First-principles data

MnFeNiSi (F-43m) was studied in DFT (r2SCAN), where its Mn-3d N(EF) per eV per Mn atom equals 0.29, its Fe-3d N(EF) per eV per Fe atom equals 0.53, its Ni-3d N(EF) per eV per Ni atom equals 0.10 and its Si-3p N(EF) per eV per Si atom equals 0.14.
Sr on Zr's site next to a vacancy of O in monoclinic ZrO2 (P21/c) was studied in hybrid DFT (HSE06), where its (0/-) defect level above the top of the valence band equals 4.30 eV, its (0/-) defect level below the bottom of the conduction band equals 0.91 eV, its (-/2-) defect level above the top of the valence band equals 4.82 eV and its (-/2-) defect level below the bottom of the conduction band equals 0.39 eV.